First-principles data

- amorphous SiO₂ with a Mn₃Hf metal gate: r2SCAN (remark: a learned potential made the glass) eWF 3.94 eV, Φm of the separated electrode 3.59 eV, unrelaxed Wad 2.48 J/m^2
- Cu₂Au₃Al₂ in Immm, no. 71: r2SCAN volume-normalized absorption cross section of a small nanosphere in water (400–700 nm) 16 μm²/μm³, volume-normalized absorption cross section of a small nanosphere in water (700–1350 nm) 4.5 μm²/μm³
- Ti8Ta in I4/mmm: r2SCAN Ti 3d partial density of states at the Fermi level per eV per Ti atom 1.31, Ta 5d partial density of states at the Fermi level per eV per Ta atom 0.87
- ZrWGe in Pnma: r2SCAN density of states at the Fermi level with spin-orbit coupling 0.37 per eV per atom
- CaZn2Se3 in P3m1: PET-OMat-S (machine-learned potential) (remark: doubtful: the cell is unstable against strain in DFT) elastic constant C11 63.08 GPa, elastic constant C12 31.69 GPa, elastic constant C13 28.08 GPa, elastic constant C33 89.33 GPa, elastic constant C44 -10.15 GPa
- Ta₂AlC in R3m, no. 160: vdW-DF3-opt2 (remark: doubtful: it includes the strain energy of another functional's geometry) ΔHf -0.6 eV/atom
- CoCu₄Ag₄ in I4/mmm, no. 139: r2SCAN (remark: not the ground state) net magnetic moment μ 0.2 μB/atom
- CsAlS₂ in I4/mcm, no. 140: r2SCAN shear modulus of elasticity 12 GPa, elastic modulus (E) 32 GPa